Computed values

Nb5 O9 Sr2 (No. 123), Sr 3d core level, reference: strontium, in space group 225 | DFT (r2SCAN) | XPS binding energy referenced to EF: 135.10 eV | ΔBE: 0.90 eV | initial-state contribution to the core-level shift: -0.26 eV | relaxation contribution to the binding energy shift: 1.16 eV
fluorite-type PtIn2, Pt 4f7/2 core level | hybrid DFT (HSE06) | XPS binding energy referenced to EF: 70.55 eV